Simulation summary

Crystal & Space group & Functional & est. lowest Eu(II) 4f-to-5d transition energy in absorption [eV] \\
\hline
K3AlO3 & C2/m & r2SCAN+U ΔSCF, scaled to measurement & 2.41 \\